Simulation summary

r2SCAN with HSE06 band edges run on stannite-type CZTSe, V_Cu, in the growth that favours it most finished: formation energy in the 0 charge state with the Fermi level at the valence band maximum = 0.68 eV, formation energy in the -1 charge state with the Fermi level at the valence band maximum = 0.73 eV
r2SCAN+rVV10 with HSE06 band edges run on Ge₄TeSe₃ (space group Pmn2₁, #31), V_Te, in the growth that favours it most (remark: further charges may be stable; By its imaginary polar vibration the perfect crystal would distort at 0 K, and these numbers are for the undistorted form) finished: formation energy in the +1 charge state with the Fermi level at the valence band maximum = 1.24 eV, formation energy in the 0 charge state with the Fermi level at the valence band maximum = 1.26 eV
r2SCAN with HSE06 band edges run on Ca₄NiO₆ (space group R3̄c, #167), Y_Ca, site 18e at 0.37 0 0.25, in equilibrium with the phases into which the crystal would decompose (remark: further charges may be stable) finished: formation energy in the +1 charge state with the Fermi level at the valence band maximum = -1.53 eV, formation energy in the 0 charge state with the Fermi level at the valence band maximum = 0.60 eV
r2SCAN with HSE06 band edges run on Cu₃AsS₄ (space group I4̄2m, #121), As_S, in the growth that favours it most (remark: further charges may be stable) finished: formation energy in the +1 charge state with the Fermi level at the valence band maximum = 2.36 eV, formation energy in the 0 charge state with the Fermi level at the valence band maximum = 1.71 eV